| compound | symmetry | theory | volume [Å³ per atom] |
|---|---|---|---|
| Cu₅Mn₂GeAs₂ | I4/mmm | r2SCAN+rVV10 | 13.7 |